Computed values

rhombohedral Y8P3NSe3 (R-3m)
functional: r2SCAN
interband ε2 (3 eV): 7.1
interband ε2 (5 eV): 6.3

trigonal VW2Se2S4 (P3m1)
functional: r2SCAN+U+rVV10 and HSE06
highest polar longitudinal frequency: 434 cm-1

monoclinic C14H10O6U (C2/m)
functional: r2SCAN+rVV10
calculated least direct gap with spin-orbit coupling: 1.78 eV

tetragonal FeNiSn4 (P4/mcc)
functional: r2SCAN with spin–orbit coupling
orbital moments (spins along c, Fe): 0.068 μB
orbital moments (spins along c, Ni): -0.005 μB
orbital moments (spins along a, Ni): -0.002 μB

monoclinic IrSnTe4 (C2/m), +3% uniaxial strain along [001]
functional: PET-OMAD-S (machine-learned potential)
lowest optical phonon at the zone centre (negative if imaginary): 54.36 cm⁻¹

tetragonal CaAg2V4O12 (P4/nbm), positive charge carriers (holes)
functional: HSE06 with spin–orbit coupling
remark: The holes are so heavy that they may hop rather than move in bands, which the calculation assumes
highest power factor over relaxation time (300 K): 4.3 ×10¹⁰ W/(m K² s)
highest power factor over relaxation time (600 K): 5.4 ×10¹⁰ W/(m K² s)
highest power factor over relaxation time (900 K): 5.1 ×10¹⁰ W/(m K² s)

rhombohedral La2Mn2Co15 (R-3m)
functional: r2SCAN
energy of formation: -0.02 eV/atom

trigonal KMnRhCl6 (P312)
functional: r2SCAN+U+rVV10 shifted to the HSE06 gap
refractive index at 589 nm (across c): 1.92
refractive index at 589 nm (along c): 1.86

cubic RbAcPd6O8 (Pm-3)
functional: r2SCAN
plasma frequency: 1.00 eV
rms Fermi velocity: 1.71 ×10⁵ m/s
resistivity times mean free path: 94.2 ×10⁻¹⁶ Ω m²

tetragonal CoPdZn2 (P4/mmm)
functional: r2SCAN
energy of formation: -0.26 eV/atom

rhombohedral TlCrS2 (R3m)
functional: r2SCAN
elastic constant (C11): 115 GPa
elastic constant (C12): 38.6 GPa
elastic constant (C13): 37.6 GPa
elastic constant (C33): 118 GPa
elastic constant (C44): 24.2 GPa
elastic constant (C14): -3.0 GPa

tetragonal Zr5Te4 (I4/m)
functional: r2SCAN
states at Fermi level with spin-orbit coupling: 0.62 per eV per atom

Y3Rh2Al9 (Immm)
functional: r2SCAN
states at the Fermi level per eV per atom of its element (Y 4d): 0.42
states at the Fermi level per eV per atom of its element (Rh 4d): 0.40
states at the Fermi level per eV per atom of its element (Al 3p): 0.17

Sc5Zr5Ge6 (Amm2)
functional: r2SCAN
remark: metallic, and in good metals electrons carry most of the heat
bulk over shear modulus: 1.40
longitudinal sound speed: 6.07 km/s
transverse sound speed: 3.67 km/s
mean sound speed: 4.06 km/s
Debye temperature: 448 K
minimum lattice thermal conductivity: 1.0 W/(m K)

Ca2BeSi2O7 (P-421m)
functional: r2SCAN shifted to the HSE06 gap
refractive index at 589 nm (across c): 1.67
refractive index at 589 nm (along c): 1.69
measured: refractive index = 1.664 (gugiaite, at 589 nm, in the basal plane), refractive index = 1.672 (gugiaite, at 589 nm, along c)

monoclinic BaWAs3 (C2/m), at 3 GPa
functional: TM
calculated band gap: 0.00 eV

Ta2NbMo3 (I4/mmm), I4/mmm order with 56% unlike pairs
functional: r2SCAN
density of states within about 0.4 eV of the Fermi level: 0.741 states/eV per atom
energy relative to the P4/mmm order: 0.571 meV/atom

trigonal Mo2CrRuN4 (P-3m1), C_N center (next to 3 Mo and 3 Ru), 1 in 16
functional: r2SCAN
lattice constant a: 2.877 Å
lattice constant c: 10.93 Å
mean distance from the doped site to its 6 nearest neighbours: 2.145 Å
change in volume per atom: 3.121 %

monoclinic CsSm(CO3)2 (C2/c), Cs_i center, in the growth that favours it most
functional: r2SCAN with HSE06 band edges
remark: further charges may be stable
formation energy with Fermi level in mid gap: 2.79 eV

tetragonal Cd5S4Se (I4/m), -1% uniaxial strain along [001]
functional: TM
onset of strong absorption (10 per μm): 2.656 eV
reflectance at 589 nm: 30.67 %
refractive index at 589 nm: 3.476
extinction coefficient at 589 nm: 0.145
refractive index at 193 nm: 1.574
extinction coefficient at 193 nm: 1.889

orthorhombic LuMnPO (Pmc21)
functional: HSE06
calculated band gap: 0.38 eV

monoclinic LiAsSe2 (Cc), Sn_As center
functional: r2SCAN with HSE06 band edges
emission width at 300 K (hole capture at charge -1): 0.23 eV

orthorhombic Ba2Pd2Zn (Immm)
functional: r2SCAN
quadrupole coupling size (Pd): 167 MHz
highest NQR line (Pd): 46.4 MHz
field gradient Vzz (Zn): 7.31 ×10²¹ V/m²
field gradient's asymmetry (Zn): 0.89
quadrupole coupling size (Zn): 21.6 MHz
highest NQR line (Zn): 5.81 MHz

SnGeSi2 (I-42d), at 600 K
functional: r2SCAN
lattice thermal conductivity (a): 26 W/(m K)
lattice thermal conductivity (b): 26 W/(m K)
lattice thermal conductivity (c): 23 W/(m K)